Computed values

Task: estimate the MS0 result for PbLaFeSnO₆ (Pc, no. 7) (remark: not the ground state).
Answer: net magnetization 0.5 μB/atom

Task: estimate the r²SCAN+rVV10 with HSE06 band edges result for the H interstitial in diarsenic triselenide (P1̄, no. 2) (under the most favorable growth conditions for the defect).
Answer: E_form (EF at midgap) 1.67 eV

Q: What does DFT-HSE06 give for the scandium aluminum nitride ScAlN₂ (I4₁/amd, no. 141) (+0.75% equibiaxial strain in (001))?
A: The calculated minimum direct band gap is 2.169 eV.

Task: estimate the r²SCAN with spin–orbit coupling result for hole carriers in 4H-zinc monoselenide.
Answer: Seebeck coefficient S at T = 900 K and doping concentration 1e+18 cm⁻³ 651 uV/K, Seebeck coefficient S at T = 900 K and doping concentration 1e+19 cm⁻³ 453 uV/K, Seebeck coefficient S at T = 900 K and doping concentration 1e+20 cm⁻³ 260 uV/K and Seebeck coefficient S at T = 900 K and doping concentration 1e+21 cm⁻³ 108 uV/K

Task: estimate the rMGGAC result for the B-ditantalum pentoxide(001) surface (slab thickness = 8.0 Å).
Answer: surface EA 5.2 eV
Experiment gives Ta2O5 (phase not stated) a surface electron affinity of 3.3 eV.

Q: What does TASK give for silicon(IV) oxide (P1, no. 1)?
A: The onset of the high-absorption region (α ≥ 10/μm) is 10.70 eV, the reflectivity at 589 nm is 2.247 %, the refractive index n (λ = 589 nm) is 1.353, the extinction coefficient k at 589 nm is 0.000, the refractive index n (λ = 193 nm) is 1.407 and the extinction coefficient k at 193 nm is 0.000.
As measured, SiO2 (amorphous, fused quartz) has a refractive index of 1.46 (visible).

Q: What does r²SCAN+U give for the calcium magnesium manganese oxide CaMg₆MnO₈ (P4/mmm, no. 123)?
A: The number of electrons in occupied 3d states per Mn atom is 5.2, the occupied Mn 3d band centre relative to the VBM is -2.78 eV, the number of electrons in occupied 2p states per O atom is 5.5 and the occupied O 2p band centre relative to the VBM is -4.30 eV.

Task: estimate the DD-RSH-CAM result for I at the Te position in indium gallium telluride InGa₂Te₃ (C2/m, no. 12) (Wyckoff site 4i, x = 0.47, y = 0, z = 0.68).
Answer: (+/−) transition level above the valence band 1.28 eV and (+/−) transition level below the conduction band 0.52 eV

Task: estimate the DFT-r2SCAN result for LiC₄PN₄F₂ (Pbcm, no. 57).
Answer: Vzz at the Li nucleus -0.038 ×10²¹ V/m², η of the EFG at Li 0.13, magnitude of CQ(Li) 0.036 MHz, highest nuclear quadrupole resonance frequency of lithium 0.018 MHz, Vzz at the P nucleus -1.53 ×10²¹ V/m² and η of the EFG at P 0.66

Task: estimate the r²SCAN+U+rVV10 result for the W₆PCl₁₇(100) surface (C2, no. 5) (Cl termination above 3 Cl).
Answer: site-projected magnetic moment of the outermost W atoms 1.09 Bohr magnetons

Task: estimate the r²SCAN with spin–orbit coupling result for hole carriers in beta-cadmium monouranate (remark: The holes are so heavy that they may hop rather than move in bands, which the calculation assumes).
Answer: Seebeck coefficient S at T = 300 K and doping concentration 1e+18 cm⁻³ 770 uV/K, Seebeck coefficient S at T = 300 K and doping concentration 1e+19 cm⁻³ 572 uV/K, Seebeck coefficient S at T = 300 K and doping concentration 1e+20 cm⁻³ 374 uV/K and Seebeck coefficient S at T = 300 K and doping concentration 1e+21 cm⁻³ 175 uV/K

Q: What does r²SCAN+rVV10 give for La3AlCrSe7 (P1)?
A: The net magnetization is 0.0 μB/atom.

Task: estimate the DFT-r2SCAN result for the calcium palladium oxide CaPdO₃ (Cmcm, no. 63).
Answer: directionally averaged hole effective mass (harmonic mean) 2.159 m0

Task: estimate the DFT-r2SCAN result for La₃PtZn₃ intermetallic (Imm2, no. 44).
Answer: L* value 81, a* -1, b* value 10 and CIE 1976 a,b chroma 10

Task: estimate the DFT-r2SCAN result for ScTaFeCo intermetallic (F4̄3m, no. 216).
Answer: L* value 78, a* 0.00, b* value 0.00 and CIE 1976 a,b chroma 0.00

Task: estimate the DFT-r2SCAN result for BaPdPt₂Ga₄ intermetallic (R3̄m, no. 166).
Answer: number of electrons in occupied 4s states per Ga atom 1.2, EF-referenced center of mass of the occupied Ga 4s partial DOS -6.58 eV, number of electrons in occupied 4p states per Ga atom 2.2 and EF-referenced center of mass of the occupied Ga 4p partial DOS -3.76 eV